First-principles data

Q: What does DFT-r2SCAN give for Sc₃Ru₃Ge₂B (space group P6̄2m)?
A: The avg. Bader charge (Sc) is 1.56 e, the avg. Bader charge (Ru) is -0.68 e, the avg. Bader charge (Ge) is -1.08 e and the avg. Bader charge (B) is -0.49 e.

Q: What does r²SCAN+rVV10 give for Rb4GeSiTe6 (space group P1)?
A: The avg. Bader charge (Rb) is 0.80 e, the avg. Bader charge (Ge) is 0.47 e, the avg. Bader charge (Si) is 0.94 e and the avg. Bader charge (Te) is -0.77 e.

Task: estimate the r²SCAN+rVV10 result for KMnBi (space group P4/nmm).
Answer: avg. Bader charge (K) 0.74 e, avg. Bader charge (Mn) 0.62 e and avg. Bader charge (Bi) -1.36 e

Task: estimate the r²SCAN+U+rVV10 result for RbTl₂TiBr₆ (space group P1̄).
Answer: avg. Bader charge (Rb) 0.85 e, avg. Bader charge (Tl) 0.71 e, avg. Bader charge (Ti) 1.82 e and avg. Bader charge (Br) -0.68 e

Q: What does r²SCAN+rVV10 give for copper monoiodide (space group P3̄m1)?
A: The avg. Bader charge (Cu) is 0.35 e and the avg. Bader charge (I) is -0.35 e.

Q: What does DFT-r2SCAN give for YPd₆Au₂ (space group P4₂/mnm)?
A: The avg. Bader charge (Y) is 1.78 e, the avg. Bader charge (Pd) is -0.16 e and the avg. Bader charge (Au) is -0.40 e.

Task: estimate the r²SCAN+rVV10 result for Ga₅P₃Te₃ (space group Pmm2).
Answer: avg. Bader charge (Ga) 0.81 e, avg. Bader charge (P) -0.89 e and avg. Bader charge (Te) -0.46 e

Task: estimate the DFT-r2SCAN result for Au₇Ga₂ (space group P6̄2m).
Answer: avg. Bader charge (Au) -0.21 e and avg. Bader charge (Ga) 0.73 e

Q: What does DFT-r2SCAN give for NiRuZnSn (space group F4̄3m)?
A: The avg. Bader charge (Ni) is -0.19 e, the avg. Bader charge (Ru) is -0.72 e, the avg. Bader charge (Zn) is 0.38 e and the avg. Bader charge (Sn) is 0.53 e.

Task: estimate the r²SCAN+rVV10 result for C₁₁H₁₄ClNO (space group P1̄).
Answer: avg. Bader charge (C) 0.18 e, avg. Bader charge (H) 0.06 e, avg. Bader charge (O) -1.26 e, avg. Bader charge (N) -1.31 e and avg. Bader charge (Cl) -0.25 e

Task: estimate the r²SCAN+rVV10 result for La₂RhAs₂ (space group P6₃/mmc).
Answer: avg. Bader charge (La) 1.64 e, avg. Bader charge (Rh) -0.74 e and avg. Bader charge (As) -1.26 e

Task: estimate the DFT-r2SCAN result for YMgO (space group Cmce).
Answer: avg. Bader charge (Y) 1.97 e, avg. Bader charge (Mg) -0.50 e and avg. Bader charge (O) -1.48 e

Q: What does DFT-r2SCAN give for HfTiCuZn (space group F4̄3m)?
A: The avg. Bader charge (Hf) is 1.27 e, the avg. Bader charge (Ti) is 1.12 e, the avg. Bader charge (Cu) is -1.24 e and the avg. Bader charge (Zn) is -1.14 e.

Task: estimate the DFT-r2SCAN result for Ta₆Mn₇ (space group R3̄m).
Answer: avg. Bader charge (Ta) 0.43 e and avg. Bader charge (Mn) -0.37 e

Task: estimate the DFT-r2SCAN result for Hf₄Ru₅In (space group P4/mmm).
Answer: avg. Bader charge (Hf) 1.59 e, avg. Bader charge (Ru) -1.37 e and avg. Bader charge (In) 0.46 e

Task: estimate the r²SCAN+rVV10 result for FrKTe₄ (space group P4/mmm).
Answer: avg. Bader charge (Fr) 0.77 e, avg. Bader charge (K) 0.80 e and avg. Bader charge (Te) -0.39 e

Task: estimate the r²SCAN+rVV10 result for Zn₅In₂Te₈ (space group I4̄m2).
Answer: avg. Bader charge (Zn) 0.58 e, avg. Bader charge (In) 0.82 e and avg. Bader charge (Te) -0.57 e

Q: What does DFT-r2SCAN give for Zr6TiAl5 (space group Immm)?
A: The avg. Bader charge (Zr) is 0.66 e, the avg. Bader charge (Ti) is 0.50 e and the avg. Bader charge (Al) is -0.90 e.

Q: What does DFT-r2SCAN give for Ta₃O₇F (space group Cmmm)?
A: The avg. Bader charge (Ta) is 3.08 e, the avg. Bader charge (O) is -1.22 e and the avg. Bader charge (F) is -0.73 e.

Task: estimate the r²SCAN+rVV10 result for HgP₂ (space group P6₃/mmc).
Answer: avg. Bader charge (Hg) 0.03 e and avg. Bader charge (P) -0.01 e

Q: What does r²SCAN+U+rVV10 give for Mo₂NCl₈ (space group P2/c)?
A: The avg. Bader charge (Mo) is 2.20 e, the avg. Bader charge (N) is -0.86 e and the avg. Bader charge (Cl) is -0.44 e.

Q: What does DFT-r2SCAN give for Ni3PdN (space group Cmmm)?
A: The avg. Bader charge (Ni) is 0.51 e, the avg. Bader charge (Pd) is -0.35 e and the avg. Bader charge (N) is -1.17 e.

Q: What does DFT-r2SCAN give for VNiPt₃ (space group C2/c)?
A: The avg. Bader charge (V) is 1.39 e, the avg. Bader charge (Ni) is 0.25 e and the avg. Bader charge (Pt) is -0.55 e.

Q: What does r²SCAN+rVV10 give for C₄H₈N₃O₃P (space group P2₁)?
A: The avg. Bader charge (C) is 0.70 e, the avg. Bader charge (H) is 0.26 e, the avg. Bader charge (P) is 3.66 e, the avg. Bader charge (O) is -1.52 e and the avg. Bader charge (N) is -1.33 e.